Computed values

| Compound | Space group | Case | Method | Remark | Static permittivity | observed |
|---|---|---|---|---|---|---|
| Y$_2$MgRhO$_6$ | #14 | - | PBEsol+U | - | 19.6 | - |
| InAl$_2$P$_2$N | #44 | - | DFT (PBEsol) | doubtful | 12.8 | - |
| Mg3BN3 | P63/mmc | - | DFT (PBEsol) | doubtful | 9.2 | - |
| Ba$_4$Co$_3$NbO$_{12}$ | #1 | - | r²SCAN+U and PBEsol+U | - | 23.5 | - |
| CsRb$_2$MgBr$_5$ | #71 | biaxially strained by +0.75% in the (100) plane | r2SCAN meta-GGA | - | 6.7 | - |
| Na$_2$YInO$_4$ | #10 | - | DFT (PBEsol) | - | 13.1 | - |
| ScMg$_3$AlO$_6$ | #160 | - | r2SCAN meta-GGA | - | 10.2 | - |
| Y$_6$NiSi$_2$S$_{14}$ | #143 | - | r²SCAN and PBEsol+U | - | 17.2 | - |
| Ba3CoTa2O9 | P-3m1 | - | r²SCAN+U and HSE06 | - | 28.3 | static permittivity 25 (perovskite, ceramic, at 7 GHz) |
| CaNiP4O12 | C2/c | - | r²SCAN+U and HSE06 | - | 5.4 | - |
| AgTaP2O6(P2O7) | P212121 | - | r2SCAN meta-GGA | - | 8.4 | - |
| RbFe$_2$Te$_3$ | #63 | - | r²SCAN+rVV10 and PBEsol+U | - | 14.8 | - |